First-principles data

r2SCAN+rVV10 with HSE06 band edges predicts that a Ta dopant on a Zr site in zirconium disulfide (ZrS2) [#166] (under the most favorable growth conditions for the defect) (remark: further charges may be stable) has a formation energy with Fermi level at valence band top (charge +1) of -0.78 eV and a formation energy with Fermi level at valence band top (charge -1) of 2.44 eV. r2SCAN+rVV10 with HSE06 band edges predicts that tetragonal Hf2Si (101) on cubic AlAs (110) (remark: this method failed a lab check: a barrier's change between two metals on one substrate) has an electron barrier of 1.00 eV and a hole barrier of 0.979 eV. r2SCAN+rVV10 predicts that barium hexafluoroantimonate (BaSb2F12) [#2] has a gap slope with pressure of -5.8 meV/GPa, a theoretical gap slope with log volume of 0.16 eV, a theoretical least direct gap slope with log volume of 0.16 eV and a hydrostatic bulk modulus of 27.5 GPa. r²SCAN predicts that TaRu3 [#221] has a permittivity at 633 nm (ε1) of -6.2 and a permittivity at 633 nm (ε2) of 22. r2SCAN+U gives Ruddlesden-Popper Sr3Cr2O7 a density of 5.41 g/cm³. r²SCAN gives InSiTe3 [P-31m] a r2SCAN gap without the coupling of 0.67 eV. HSE gives Sr2LaRh [R3m] a density of states within about 0.2 eV of the Fermi level of 0.595 states/eV per atom and a mean Fermi velocity of 3.127 10⁵ m/s. Experiment gives LiF2H (R-3m) a formation enthalpy of -225.22 kcal/mol (298 K). r²SCAN gives LiF2H [#194] a formation energy of -2.46 eV/atom. r²SCAN predicts that Bi2Te2O7 [#12] has an elastic constant (C46) of 0.7 GPa. r²SCAN gives Ag7IrF12 [#2] a mean Bader charge (Ag) of 0.85 e, a mean Bader charge (Ir) of 2.12 e and a mean Bader charge (F) of -0.68 e. r²SCAN predicts that AuInSn [#131] has a states at Fermi level with spin-orbit coupling of 0.36 per eV per atom. PET-MAD-S 1.6 (machine-learned potential) gives Hg4ZnS4Te [#44] (lattice fixed to that of Cd4ZnS4Te) a lowest optical phonon at the zone centre (negative if imaginary) of 10.86 cm⁻¹. Experimentally, Zn2SiO4 (willemite, R-3) has a band gap of 5.4 eV and a density of 3.9 g/cm³. HSE predicts that zinc silicate-II has a theoretical least direct gap of 4.76 eV, a density of 4.63 g/cm³ and an energy above competing phases of 26 meV/atom. r²SCAN predicts that Ga3AlP2Sb2 [Cmm2] (+1.5% uniaxial strain along [001]) has a lowest optical phonon at the zone centre (negative if imaginary) of 71.48 cm⁻¹. r²SCAN predicts that stillwellite-type barium borophosphate (at 300 kelvin) has a median speed (heat carriers along the best direction) of 2.6 km/s and a median lifetime (heat carriers along the best direction) of 1.8 ps. r²SCAN gives AgBiF4 [#123] an electron Frohlich coupling of 3.89, an electron polaron binding of 167 meV, an electron polaron mass of 1.3 m_e, a hole Frohlich coupling of 17.3 and a mean longitudinal polar phonon of 41 meV.